Computed values

r2SCAN with HSE06 band edges predicts that the Vac_Mo defect in La6MoO12 in R-3, #148 (under the most favorable growth conditions for the defect) has a formation energy in the -2 charge state with the Fermi level at the valence band maximum of 10.24 eV, a formation energy in the -3 charge state with the Fermi level at the valence band maximum of 12.08 eV and a formation energy in the -6 charge state with the Fermi level at the valence band maximum of 18.16 eV.
r2SCAN with HSE06 band edges gives interstitial Cu in Cu2GeSe3 in Cc (in the growth that favours it most) a formation energy in the +1 charge state with the Fermi level at the valence band maximum of 0.81 eV, a formation energy in the 0 charge state with the Fermi level at the valence band maximum of 1.27 eV and a formation energy in the -1 charge state with the Fermi level at the valence band maximum of 2.50 eV.
r2SCAN+rVV10 with HSE06 band edges predicts that the Ga_Ge defect in beta-germanium(IV) selenide in P21/c, #14 (Wyckoff 4e, fractional coordinates (0.33, 0.69, 0.23), defect formation energy minimized over allowed chemical potentials) has a formation energy in the +1 charge state with the Fermi level at the valence band maximum of 0.70 eV, a formation energy in the 0 charge state with the Fermi level at the valence band maximum of 0.87 eV and a formation energy in the -1 charge state with the Fermi level at the valence band maximum of 1.49 eV.
r2SCAN with HSE06 band edges predicts that Sn on In's site in PrInO3 in Pnma (in the growth that favours it most) (remark: further charges may be stable) has a formation energy in the +1 charge state with the Fermi level at the valence band maximum of -2.77 eV and a formation energy in the -1 charge state with the Fermi level at the valence band maximum of 5.94 eV.
r2SCAN with HSE06 band edges gives Br on Se's site in Cu3POSe3 in Cm (site 4b at 0.03 0.26 0.84, in the growth that favours it most) a formation energy in the +1 charge state with the Fermi level at the valence band maximum of 1.30 eV and a formation energy in the -1 charge state with the Fermi level at the valence band maximum of 1.64 eV.
r2SCAN with HSE06 band edges gives the Be_B defect in Ba6SrZr(BO3)6 in R-3, #148 (under the most favorable growth conditions for the defect) a formation energy in the +1 charge state with the Fermi level at the valence band maximum of 0.77 eV, a formation energy in the 0 charge state with the Fermi level at the valence band maximum of 1.91 eV and a formation energy in the -1 charge state with the Fermi level at the valence band maximum of 3.27 eV.
r2SCAN with HSE06 band edges gives the N_O defect in SrSnO3 (strontium tin oxide) in Imma, #74 (8g site at (0.25, 0.04, 0.25), under growth conditions most favorable to the defect) (remark: The perfect crystal gains by a distortion that a defect or a carrier set off in another calculation, so it is probably unstable at 0 K, and these numbers are for the undistorted form) a formation energy in the +1 charge state with the Fermi level at the valence band maximum of 1.60 eV, a formation energy in the 0 charge state with the Fermi level at the valence band maximum of 2.98 eV and a formation energy in the -1 charge state with the Fermi level at the valence band maximum of 5.31 eV.
r2SCAN+rVV10 with HSE06 band edges gives the Vac_O defect in PdGeO4 in C2/m, #12 (4i, frac. coords. 0.11 0 0.38, atomic μ fixed by the host's decomposition phases) (remark: further charges may be stable) a formation energy in the +2 charge state with the Fermi level at the valence band maximum of -0.01 eV, a formation energy in the +1 charge state with the Fermi level at the valence band maximum of 0.58 eV and a formation energy in the 0 charge state with the Fermi level at the valence band maximum of 2.50 eV.
r2SCAN with HSE06 band edges predicts that the N_i defect in wurtzite-derived Zn3WN4 (in equilibrium with the competing phases the host would decompose into) (remark: further charges may be stable) has a formation energy in the -3 charge state with the Fermi level at the valence band maximum of 13.96 eV.
r2SCAN with HSE06 band edges predicts that the Vac_Ag defect in Ag2PSe3 (silver hexaselenohypodiphosphate) in P212121, #19 (at (0.23, 0.29, 0.37) on Wyckoff site 4a, growth optimized to form this defect) (remark: From another starting structure this defect rearranged the whole cell, so a lower form exists, its energies are upper limits, and its levels may be wrong) has a formation energy in the 0 charge state with the Fermi level at the valence band maximum of 0.46 eV and a formation energy in the -1 charge state with the Fermi level at the valence band maximum of 0.57 eV.
r2SCAN with HSE06 band edges gives N on O's site in Sr6CaZr(BO3)6 in R-3 (site 18f at 0.04 0.16 0.38, in the growth that favours it most) a formation energy in the +1 charge state with the Fermi level at the valence band maximum of 1.85 eV, a formation energy in the 0 charge state with the Fermi level at the valence band maximum of 2.53 eV and a formation energy in the -1 charge state with the Fermi level at the valence band maximum of 4.79 eV.
r2SCAN with HSE06 band edges predicts that the Se_Sb defect in half-Heusler TaRuSb (under the most favorable growth conditions for the defect) (remark: further charges may be stable) has a formation energy in the +1 charge state with the Fermi level at the valence band maximum of 0.54 eV and a formation energy in the 0 charge state with the Fermi level at the valence band maximum of 1.83 eV.
r2SCAN+rVV10 with HSE06 band edges gives the O_Br defect in CuHgSeBr in Pmma, #51 (2e (0.25, 0, 0.49), μ_i from equilibrium with the host's decomposition phases) (remark: further charges may be stable) a formation energy in the +1 charge state with the Fermi level at the valence band maximum of 2.71 eV, a formation energy in the 0 charge state with the Fermi level at the valence band maximum of 1.76 eV and a formation energy in the -1 charge state with the Fermi level at the valence band maximum of 2.21 eV.
r2SCAN+rVV10 with HSE06 band edges predicts that the F_Se defect in AgGaSiSe4 in I-4, #82 (under the most favorable growth conditions for the defect) has a formation energy in the +1 charge state with the Fermi level at the valence band maximum of 0.22 eV and a formation energy in the -1 charge state with the Fermi level at the valence band maximum of 3.07 eV.
r2SCAN+rVV10 with HSE06 band edges predicts that the O_Te defect in zinc blende magnesium telluride (under the most favorable growth conditions for the defect) has a formation energy in the +1 charge state with the Fermi level at the valence band maximum of 2.19 eV, a formation energy in the 0 charge state with the Fermi level at the valence band maximum of 2.37 eV, a formation energy in the -1 charge state with the Fermi level at the valence band maximum of 5.21 eV and a formation energy in the -2 charge state with the Fermi level at the valence band maximum of 8.64 eV.
r2SCAN+rVV10 with HSE06 band edges predicts that the Vac_Te defect in BiSbTe3 in R3m, #160 (at (0, 0, 0.82) on Wyckoff site 3a, growth optimized to form this defect) (remark: further charges may be stable) has a formation energy in the +2 charge state with the Fermi level at the valence band maximum of 0.57 eV and a formation energy in the 0 charge state with the Fermi level at the valence band maximum of 1.41 eV.
r2SCAN with HSE06 band edges predicts that N on S's site in Y3CuGeS7 in P63 (site 2b at 1/3 2/3 0.79, in the growth that favours it most) (remark: further charges may be stable) has a formation energy in the 0 charge state with the Fermi level at the valence band maximum of 2.90 eV and a formation energy in the -1 charge state with the Fermi level at the valence band maximum of 3.66 eV.
r2SCAN with HSE06 band edges predicts that the Si_Al defect in YAG (yttrium aluminium garnet) in Ia-3d, #230 (Wyckoff position 24d at (0.38, 0, 0.25), chemical potential limit that minimizes the defect formation energy) (remark: further charges may be stable) has a formation energy in the +1 charge state with the Fermi level at the valence band maximum of -4.43 eV.
r2SCAN+rVV10 with HSE06 band edges gives Se vacancy in Rb4Th2(P2Se6)3 in P-1 (site 2i at 0.27 0.03 0.98, in the growth that favours it most) (remark: further charges may be stable; From another starting structure this defect rearranged the whole cell, so a lower form exists, its energies are upper limits, and its levels may be wrong) a formation energy in the +3 charge state with the Fermi level at the valence band maximum of 0.51 eV, a formation energy in the +2 charge state with the Fermi level at the valence band maximum of 0.17 eV, a formation energy in the +1 charge state with the Fermi level at the valence band maximum of 0.12 eV and a formation energy in the 0 charge state with the Fermi level at the valence band maximum of 0.35 eV.
r2SCAN+rVV10 with HSE06 band edges gives As vacancy in AgGa2AsSe2 in I-4m2 (in the growth that favours it most) (remark: further charges may be stable) a formation energy in the +1 charge state with the Fermi level at the valence band maximum of 2.58 eV, a formation energy in the -1 charge state with the Fermi level at the valence band maximum of 3.68 eV, a formation energy in the -2 charge state with the Fermi level at the valence band maximum of 4.93 eV and a formation energy in the -3 charge state with the Fermi level at the valence band maximum of 6.05 eV.
r2SCAN with HSE06 band edges gives Si on P's site in Li3P7 in P212121 (site 4a at 0.03 0.94 0.57, in the growth that favours it most) (remark: further charges may be stable) a formation energy in the 0 charge state with the Fermi level at the valence band maximum of 1.76 eV and a formation energy in the -1 charge state with the Fermi level at the valence band maximum of 2.38 eV.
r2SCAN+rVV10 with HSE06 band edges gives the Vac_Te defect in Ga2TeS2 in Cc, #9 (under the most favorable growth conditions for the defect) (remark: further charges may be stable) a formation energy in the -4 charge state with the Fermi level at the valence band maximum of 11.13 eV.
r2SCAN with HSE06 band edges gives the Zr_i defect in Ca2ZrO4 in Pbam, #55 (under the most favorable growth conditions for the defect) (remark: further charges may be stable) a formation energy in the +2 charge state with the Fermi level at the valence band maximum of -2.79 eV, a formation energy in the +1 charge state with the Fermi level at the valence band maximum of 1.48 eV and a formation energy in the 0 charge state with the Fermi level at the valence band maximum of 6.32 eV.
r2SCAN with HSE06 band edges predicts that Sn on Sb's site in half-Heusler ScPtSb in F-43m (in the growth that favours it most) (remark: Its formation energy is below zero at every Fermi level, so either the crystal takes up this defect in bulk, or a competing phase that would limit it isn't listed) has a formation energy in the 0 charge state with the Fermi level at the valence band maximum of -0.32 eV and a formation energy in the -1 charge state with the Fermi level at the valence band maximum of -0.30 eV.
r2SCAN with HSE06 band edges predicts that O on F's site in AcSF in P4/nmm (in the growth that favours it most) has a formation energy in the -1 charge state with the Fermi level at the valence band maximum of 1.53 eV.
r2SCAN with HSE06 band edges gives the H_i defect in smithsonite (zinc(II) carbonate) in R-3c, #167 (under the most favorable growth conditions for the defect) a formation energy in the +1 charge state with the Fermi level at the valence band maximum of -1.12 eV and a formation energy in the -1 charge state with the Fermi level at the valence band maximum of 5.33 eV.
r2SCAN with HSE06 band edges predicts that the Si_i defect in Cu2SiS3 in Cmc21, #36 (under the most favorable growth conditions for the defect) has a formation energy in the +2 charge state with the Fermi level at the valence band maximum of 2.37 eV, a formation energy in the +1 charge state with the Fermi level at the valence band maximum of 3.33 eV, a formation energy in the 0 charge state with the Fermi level at the valence band maximum of 3.36 eV, a formation energy in the -1 charge state with the Fermi level at the valence band maximum of 4.69 eV and a formation energy in the -2 charge state with the Fermi level at the valence band maximum of 6.45 eV.
r2SCAN with HSE06 band edges gives the Sn_In defect in ordered In0.75Al0.25N in Cm, #8 (2a site at x = 0.49, y = 0, z = 0.49, in equilibrium with the competing phases the host would decompose into) (remark: further charges may be stable; Its formation energy is below zero at every Fermi level, so either the crystal takes up this defect in bulk, or a competing phase that would limit it isn't listed) a formation energy in the +1 charge state with the Fermi level at the valence band maximum of -1.55 eV and a formation energy in the 0 charge state with the Fermi level at the valence band maximum of -0.15 eV.
r2SCAN with HSE06 band edges predicts that the Vac_Se defect in ZnRh2Se4 in Fd-3m, #227 (under the most favorable growth conditions for the defect) has a formation energy in the +2 charge state with the Fermi level at the valence band maximum of 1.16 eV, a formation energy in the +1 charge state with the Fermi level at the valence band maximum of 1.40 eV, a formation energy in the 0 charge state with the Fermi level at the valence band maximum of 1.95 eV, a formation energy in the -1 charge state with the Fermi level at the valence band maximum of 3.02 eV, a formation energy in the -2 charge state with the Fermi level at the valence band maximum of 4.41 eV and a formation energy in the -3 charge state with the Fermi level at the valence band maximum of 6.15 eV.
r2SCAN with HSE06 band edges gives the F_i defect in KY3F10 in Fm-3m, #225 (under the most favorable growth conditions for the defect) a formation energy in the +1 charge state with the Fermi level at the valence band maximum of 0.22 eV, a formation energy in the 0 charge state with the Fermi level at the valence band maximum of 1.33 eV and a formation energy in the -1 charge state with the Fermi level at the valence band maximum of 3.06 eV.
r2SCAN with HSE06 band edges gives the N_O defect in LiTlNd2Mo4O16 in C2/c, #15 (8f position, fractional coordinates 0.15, 0.17, 0.04, synthesis conditions most favouring the defect) a formation energy in the +3 charge state with the Fermi level at the valence band maximum of 1.10 eV, a formation energy in the +2 charge state with the Fermi level at the valence band maximum of 1.50 eV, a formation energy in the +1 charge state with the Fermi level at the valence band maximum of 2.12 eV, a formation energy in the 0 charge state with the Fermi level at the valence band maximum of 2.89 eV and a formation energy in the -1 charge state with the Fermi level at the valence band maximum of 4.19 eV.
r2SCAN with HSE06 band edges predicts that the O_i defect in BaZn2(PO4)2 in P21/c, #14 (under the most favorable growth conditions for the defect) has a formation energy in the +2 charge state with the Fermi level at the valence band maximum of 1.92 eV, a formation energy in the +1 charge state with the Fermi level at the valence band maximum of 1.75 eV, a formation energy in the 0 charge state with the Fermi level at the valence band maximum of 2.87 eV, a formation energy in the -1 charge state with the Fermi level at the valence band maximum of 5.88 eV and a formation energy in the -2 charge state with the Fermi level at the valence band maximum of 9.27 eV.